DFT results

crystal  symmetry  case  method  QP gap E$_g$ (G0W0/r2SCAN, with spin-orbit interaction) [eV]  conduction band edge spin splitting (r2SCAN+G0W0 with SOC) [eV]  position of the lowest empty d state relative to the CBM from r²SCAN-based G₀W₀ with spin-orbit coupling [eV]
monoclinic BaSr$_2$Y$_2$Cu$_2$PtO$_{10}$  Cm, no. 8  start: r²SCAN  spin-polarised G0W0@r2SCAN (with r2SCAN+U's spin-orbit coupling added)  3.00  0.09  0.00